Computed values

## KBeCmF6 [P21/m]
r²SCAN results
ΔE to next CB (same spin): 0.00 eV
hole DOS mass mdh: 34 m_0
effective density of states in the valence band at 300 K: 5e+21 per cm³
energy separation to the next valence band of the same spin: 0.01 eV